We ran LDA on ordered Si0.5Ge0.5 (Pmma) and found that its unit-cell volume (4 atoms) is 82.41 Å³. We ran MACE-MPA-0 (machine-learned potential) on Hf2Zr3O10 (I4/mmm) and found that its unit cell volume is 336.5 Å³, its number of formula units Z is 2 and its volume per atom is 11.22 Å³. We ran LDA on ordered In0.2Ga0.8N (Imm2) and found that its unit-cell volume is 239.0 Å³ and its number of atoms in the cell is 20. When Eu2Cu3AuGe4 (C222) is calculated with PBEsol, the unit-cell volume is 356.2 Å³ and the number of atoms in the cell is 20. When PbSi3C2Ge2 (P3m1) is calculated with r2SCAN, the cell volume (Z = 1) is 140.9 Å³. We ran r2SCAN on MgCd4Se4S (P1) and found that its unit-cell volume (10 atoms) is 275.5 Å³. When NaLu(SO4)2 (P21/m) is calculated with r2SCAN, the volume of the unit cell (Z = 2) is 298.8 Å³ and the volume per atom is 12.45 Å³. When Nb6Sn2As (P-62m) is calculated with PET-MAD-S 1.6 (machine-learned potential), the unit cell volume is 168.5 Å³ and the number of atoms in the cell is 9.